Computed values

- Cu3TaTe4 (copper tantalum telluride) (#120): DFT-r2SCAN magnetic moment 0.00 μ_B/atom
- Ba3SmRu2O9 (barium samarium ruthenium oxide) (#194): DFT-r2SCAN (remark: 4f levels left out) calculated direct gap Eg^dir 0.60 eV
- Fe4Sb12Te (Im-3): DFT-r2SCAN N(EF) with SOC 0.49 per eV per atom
- intermetallic MgSn5 (#155): HISS DOS within ~0.2 eV of EF 0.518 states/eV per atom
- NaTa2Te4 (sodium tantalum telluride) (#12): r²SCAN+rVV10 5d-projected electron count per Ta site in the occupied bands 4.1, centroid of the occupied Ta 5d PDOS (EF = 0) -2.17 eV, 5s-projected electron count per Te site in the occupied bands 1.8, centroid of the occupied Te 5s PDOS (EF = 0) -11.27 eV, 5p-projected electron count per Te site in the occupied bands 4.4, centroid of the occupied Te 5p PDOS (EF = 0) -2.90 eV
- orthorhombic Bi2GeO5(100)/tetragonal Cu2HgGeS4(001) stack: r²SCAN+rVV10 with HSE06 band edges VBO (Bi2GeO5 relative to Cu2HgGeS4) -2.96 eV
- Ba2GaGeN (#11), vacant Ba site, Wyckoff position 2e (0.19, 0.25, 0.38), at the chemical potential limit most favorable to the defect: r²SCAN+rVV10 with HSE06 band edges formation energy at the VBM for charge state +2 3.45 eV, formation energy at the VBM for charge state 0 3.08 eV, formation energy at the VBM for charge state -1 3.08 eV, formation energy at the VBM for charge state -2 3.10 eV
- Zr2Ti4Co3C3 (zirconium titanium cobalt carbide) (#15): DFT-r2SCAN Bader volume averaged over Zr sites 13.8 Å3, Bader volume averaged over Ti sites 9.2 Å3, Bader volume averaged over Co sites 18.1 Å3, Bader volume averaged over C sites 12.8 Å3